Calculated properties

Calculations on In8Cu4Y (I4/mmm, tetragonal) with DFT (r2SCAN) yield a unscreened plasma energy of free electrons of 5.08 eV, a lowest plasmon of 12.08 eV, a plasmonic quality −ε1/ε2 at 633 nm of 0.70, a sunlight absorbed by an opaque piece of 25 %, a daylight through a 10 nm film of 12 % and a width of hyperbolic range of 0.00 eV.
Calculations on Sc2NaS3 (P63/mmc, hexagonal) with DFT (r2SCAN) yield a shear modulus of 39 GPa and a Young's modulus of 98 GPa.
Calculations on a disordered solid solution of Ag0.267Pt0.733S (P42/mmc, tetragonal) with DFT (r2SCAN) yield a volume of 20 Å³ per atom.
Calculations on strontium acetylide (Pmna, orthorhombic) with DFT (r2SCAN) yield a magnetic moment of 0.0 μB per atom.
Calculations on Tl3BSeS2 (P21/m, monoclinic) with r²SCAN+rVV10 yield a field gradient Vzz (B) of 2.31 ×10²¹ V/m², a field gradient's asymmetry (B) of 0.25, a quadrupole coupling size (B) of 2.26 MHz, a highest NQR line (B) of 1.14 MHz, a field gradient Vzz (Se) of 12.1 ×10²¹ V/m² and a field gradient's asymmetry (Se) of 0.75.
Calculations on majindeite (Mo3Mg2O8) with hybrid DFT (HSE06) yield a static dielectric constant of 11.
With r²SCAN+D3(BJ), we obtain for C5H7Br2N5 (Pnma, orthorhombic) an electron effective mass of 2.44 electron masses.
Calculations on Ti3Ru (Immm) (+1% biaxial strain in the (001) plane) with DFT (r2SCAN) (remark: without LO-TO splitting) yield a highest zone-center phonon of 276 cm⁻¹.
Calculations on YHIBr (R3m, rhombohedral) with hybrid DFT (HSE06) yield a theoretical layer band gap of 4.35 eV.
With r²SCAN+rVV10, we obtain for InCd2AgS4 (I-42m, tetragonal) a volume of 25 Å³ per atom.
Calculations on Pt3Cs2Se4 (Fmmm, orthorhombic) with r²SCAN+SOC yield a undoped conductivity over relaxation time (a, 900 K) of 0.0014 ×10¹⁸ per Ω m s, a undoped conductivity over relaxation time (b, 900 K) of 0.0012 ×10¹⁸ per Ω m s and a undoped conductivity over relaxation time (c, 900 K) of 0.0011 ×10¹⁸ per Ω m s.
With r²SCAN+rVV10, we obtain for a (100)-oriented TiAl3-type Ni3Ta surface (7.2 Å slab) a surface energy of 3.4 J/m².
With DFT (r2SCAN), we obtain for AlRh2Sr2 (Immm, orthorhombic) a field gradient Vzz (Al) of 4.38 ×10²¹ V/m², a field gradient's asymmetry (Al) of 0.44, a quadrupole coupling size (Al) of 15.5 MHz and a highest NQR line (Al) of 4.50 MHz.
With r²SCAN with HSE06 band edges, we obtain for Zr on the La site (Zr_La) in orthorhombic lanthanum scandium oxide (Pnma, orthorhombic) (under the most favorable growth conditions for the defect) a formation energy with Fermi level at valence band top (charge +1) of -3.07 eV, a formation energy with Fermi level at valence band top (charge 0) of 1.93 eV and a formation energy with Fermi level at valence band top (charge -1) of 7.33 eV.
Calculations on Sn2ZrS4 (Pbam, orthorhombic) with hybrid DFT (HSE06) yield a theoretical band gap of 0.9 eV.
With DFT (r2SCAN), we obtain for a-TbO0.91N0.39/GaAs (remark: a learned potential made the glass; this method failed its lab check) an insulator density of 7.853 g/cm³ and an insulator's optical permittivity of 4.732.
With DFT (PBEsol), we obtain for PbNiCoCd (F-43m, cubic) (at the lattice parameters of CdRhNiPb) a lowest optical phonon at the zone centre (negative if imaginary) of 98.47 cm⁻¹.
With DFT (r2SCAN), we obtain for Ag8Au2Ga (C2/m) a states at Fermi level with spin-orbit coupling of 0.28 per eV per atom.
With DFT (r2SCAN), we obtain for AlMg2SbO6 (R3, rhombohedral) an electron density of states mass of 0.42 m_e, an effective density of conduction states at 300 K of 6.9e+18 per cm³, a distance to the next conduction band of 4.34 eV, a hole mass of 3.6 m_e, a hole density of states mass of 8.7 m_e and an effective density of valence states at 300 K of 6.4e+20 per cm³.
With r²SCAN with HSE06 band edges, we obtain for the O vacancy (V_O) in phosphoric anhydride (Fdd2, orthorhombic) (Wyckoff position 16b at (0.08, 0.31, 0.02), most favourable chemical potential limit for the defect) (remark: further charges may be stable) a formation energy with Fermi level in mid gap of 0.33 eV.
With DFT (r2SCAN), we obtain for TiBe5 (P6/mmm, hexagonal) a volume of 9 Å³ per atom.
Calculations on Zn2PtMg8 (C2/m, monoclinic) with DFT (r2SCAN) yield a bulk modulus of 51 GPa.
With DFT (r2SCAN), we obtain for AlMgF5 (C2/c, monoclinic) a shear modulus of 45.7 GPa, a Young's modulus of 118 GPa, a Poisson ratio of 0.29, a density of 3.17 g/cm³, a hydrostatic bulk modulus of 93.6 GPa and a universal anisotropy index of 3.2.
Calculations on Zn4MgSe5 (P3m1, trigonal) with r²SCAN shifted to the HSE06 gap yield a theoretical onset above band gap of 0.06 eV, an onset of direct absorption at 10 per μm of 3.94 eV, a direct absorption at 589 nm of 0.00 per μm and an efficiency of an ideal solar cell 0.5 μm thick by direct absorption of 10.8 %.
With DFT (r2SCAN), we obtain for PdZnMgO4 (Imma, orthorhombic) a quadrupole coupling size (Zn) of 15.7 MHz and a highest NQR line (Zn) of 4.58 MHz.
Calculations on MgZnS2 (Pmc21) (at 300 K) with DFT (r2SCAN) yield a lattice thermal conductivity within one 100 nm grain (a) of 8.6 W/(m K), a lattice thermal conductivity within one 100 nm grain (b) of 5.3 W/(m K) and a lattice thermal conductivity within one 100 nm grain (c) of 6.2 W/(m K).
With DFT (r2SCAN), we obtain for Ru2LaGeN (Cmcm, orthorhombic) a magnetic moment of 0.0 μB per atom.
With DFT (PBEsol), we obtain for PbZnCu2S2Se2 (Fmm2, orthorhombic) a bulk modulus of 67 GPa.
Calculations on ScGaInAlN4 (Pm) (1 + 1 superlattice) with DFT (PBEsol) yield a reflectance at 589 nm of 21.78 %, a refractive index at 589 nm of 2.744, an extinction coefficient at 589 nm of 0.122, a refractive index at 193 nm of 2.050 and an extinction coefficient at 193 nm of 1.776.
With SevenNet-l3i5 (machine-learned potential), we obtain for cotunnite-type tin dichloride (starting from the orthorhombic Pnma phase) (remark: doubtful: it includes the strain energy of another functional's geometry) a formation energy of -1.0 eV per atom. As measured, it has a formation enthalpy of -325.1 kJ/mol (298 K).
With WC, we obtain for a neutral Au-on-Zr antisite in Zr3Rh2AuAl3 (P-62m) (27-atom cell, from the pure elements) (remark: doubtful: it includes the strain energy of another functional's geometry) a formation energy of 1.6 eV.
Calculations on Sm on the Ba site (Sm_Ba) in TiBa4Sb4 (P42/nmc, tetragonal) with r²SCAN+rVV10 with HSE06 band edges yield an emission width at 300 K (hole capture at charge 0) of 0.22 eV.